CrAcO4Br (C2/m) | r²SCAN | unit cell volume 558.9 Å³ | number of atoms in the cell 28